Calculated properties

r²SCAN+rVV10 predicts that Rb2Hg2ThI6 in C2/m, no. 12 has an average atomic basin volume of rubidium from Bader analysis of 31.7 Å^3, an average atomic basin volume of mercury from Bader analysis of 44.8 Å^3, an average atomic basin volume of thorium from Bader analysis of 23.0 Å^3 and an average atomic basin volume of iodine from Bader analysis of 53.6 Å^3.
r2SCAN gives potassium dititanate in C2/m an average atomic basin volume of potassium from Bader analysis of 19.9 Å^3, an average atomic basin volume of titanium from Bader analysis of 7.8 Å^3 and an average atomic basin volume of oxygen from Bader analysis of 16.9 Å^3.
r2SCAN predicts that Sr<sub>3</sub>AlN<sub>3</sub> in P2<sub>1</sub>/c has an average atomic basin volume of strontium from Bader analysis of 18.0 Å^3, an average atomic basin volume of aluminum from Bader analysis of 4.2 Å^3 and an average atomic basin volume of nitrogen from Bader analysis of 20.3 Å^3.
r2SCAN predicts that NbCrB<sub>3</sub> in Cmcm has an average atomic basin volume of niobium from Bader analysis of 11.0 Å^3, an average atomic basin volume of chromium from Bader analysis of 9.4 Å^3 and an average atomic basin volume of boron from Bader analysis of 8.3 Å^3.
r2SCAN gives ThBe<sub>13</sub> in Fm-3c an average atomic basin volume of thorium from Bader analysis of 21.6 Å^3 and an average atomic basin volume of beryllium from Bader analysis of 9.0 Å^3.
r2SCAN predicts that La<sub>5</sub>YN<sub>6</sub> in C2/m has an average atomic basin volume of lanthanum from Bader analysis of 19.7 Å^3, an average atomic basin volume of yttrium from Bader analysis of 14.2 Å^3 and an average atomic basin volume of nitrogen from Bader analysis of 17.2 Å^3.
r²SCAN+rVV10 predicts that LiBaAs in P-6m2 has an average atomic basin volume of lithium from Bader analysis of 4.0 Å^3, an average atomic basin volume of barium from Bader analysis of 30.3 Å^3 and an average atomic basin volume of arsenic from Bader analysis of 46.0 Å^3.
r2SCAN predicts that Hf2MoB2 in Immm has an average atomic basin volume of hafnium from Bader analysis of 13.1 Å^3, an average atomic basin volume of molybdenum from Bader analysis of 17.2 Å^3 and an average atomic basin volume of boron from Bader analysis of 11.7 Å^3.
r²SCAN+rVV10 gives Rb<sub>2</sub>SnBr<sub>5</sub>Cl in I4mm an average atomic basin volume of rubidium from Bader analysis of 29.0 Å^3, an average atomic basin volume of tin from Bader analysis of 13.9 Å^3, an average atomic basin volume of bromine from Bader analysis of 37.0 Å^3 and an average atomic basin volume of chlorine from Bader analysis of 33.0 Å^3.
r2SCAN gives Y2Mo2Ge2C in C2/m an average atomic basin volume of yttrium from Bader analysis of 15.2 Å^3, an average atomic basin volume of molybdenum from Bader analysis of 17.6 Å^3, an average atomic basin volume of germanium from Bader analysis of 23.0 Å^3 and an average atomic basin volume of carbon from Bader analysis of 14.8 Å^3.
r²SCAN+rVV10 predicts that In<sub>2</sub>Sn<sub>3</sub>Cl<sub>8</sub> in C2/m has an average atomic basin volume of indium from Bader analysis of 32.9 Å^3, an average atomic basin volume of tin from Bader analysis of 22.1 Å^3 and an average atomic basin volume of chlorine from Bader analysis of 32.9 Å^3.
r2SCAN predicts that Y3Mg3Pt2Ag in P-62m has an average atomic basin volume of yttrium from Bader analysis of 16.8 Å^3, an average atomic basin volume of magnesium from Bader analysis of 8.0 Å^3, an average atomic basin volume of platinum from Bader analysis of 39.6 Å^3 and an average atomic basin volume of silver from Bader analysis of 42.6 Å^3.
r²SCAN+rVV10 gives CsRbGa<sub>2</sub>Cl<sub>8</sub> in R-3 an average atomic basin volume of cesium from Bader analysis of 37.7 Å^3, an average atomic basin volume of rubidium from Bader analysis of 29.8 Å^3, an average atomic basin volume of gallium from Bader analysis of 10.9 Å^3 and an average atomic basin volume of chlorine from Bader analysis of 35.0 Å^3.
r2SCAN predicts that Cu5Sn in F-43m has an average atomic basin volume of copper from Bader analysis of 12.4 Å^3 and an average atomic basin volume of tin from Bader analysis of 18.3 Å^3.
r2SCAN gives Sr<sub>3</sub>Zn<sub>8</sub>Al<sub>3</sub> in Immm an average atomic basin volume of strontium from Bader analysis of 18.7 Å^3, an average atomic basin volume of zinc from Bader analysis of 21.5 Å^3 and an average atomic basin volume of aluminum from Bader analysis of 18.4 Å^3.
r2SCAN gives Ni<sub>7</sub>AlSb<sub>2</sub>P<sub>2</sub> in I4/mmm an average atomic basin volume of nickel from Bader analysis of 12.8 Å^3, an average atomic basin volume of aluminum from Bader analysis of 5.3 Å^3, an average atomic basin volume of antimony from Bader analysis of 21.7 Å^3 and an average atomic basin volume of phosphorus from Bader analysis of 17.4 Å^3.